monoclinic NaNiO2 (P2_1/c)
functional: PBEsol+DMFT
electronic specific heat coefficient: 38.488 mJ/(mol K²)

tetragonal MoCo8 (I4/mmm), (110)-oriented surface, slab thickness = 15.8 Å
functional: PBEsol+DMFT
electronic specific heat coefficient: 92.79 mJ/(mol K²)